Simulation summary

Ba2MgIn2P4 (C2/m) was studied in r²SCAN+rVV10, where its shear modulus equals 27.7 GPa, its Young's modulus equals 70.4 GPa, its Poisson ratio equals 0.27, its density equals 4.71 g/cm³, its hydrostatic bulk modulus equals 50.3 GPa and its universal anisotropy index equals 0.68.
Within DFT-r2SCAN, monoclinic Y2Cu2Al3 (C2/m) is found to have an elastic constant (C44) of 85.3 GPa, an elastic constant (C55) of 39.5 GPa, an elastic constant (C66) of 63.0 GPa, an elastic constant (C15) of 11.1 GPa, an elastic constant (C25) of -15.7 GPa and an elastic constant (C35) of 12.4 GPa.
Ca2CdZn2Te5 (I-4m2) was studied in DFT-PBEsol, where its electron effective mass equals 0.15 m_e.
Within r²SCAN+rVV10, 69.5Ta2O5-30.5TiO2 glass (mol%) (remark: a learned potential made the glass) is found to have a density of 6.946 g/cm³, a Young's modulus of 88.303 GPa, a mean coordination of the cations of 5.617, a mean bond length of 1.948 Å and a formation energy of -3.056 eV/atom.